[r²SCAN+rVV10] CsPbPS4 in Pnma: total magnetization = 0.00 μB per formula unit
[r²SCAN] Ge2 Se1 Te1 in Cm: total magnetization = 0.00 μB per formula unit
[r²SCAN] Ga1 Mg5 Ni6 in Immm: total magnetization = 1.63 μB per formula unit
[r²SCAN+rVV10] 1T-CoS2: total magnetization = 0.00 μB per formula unit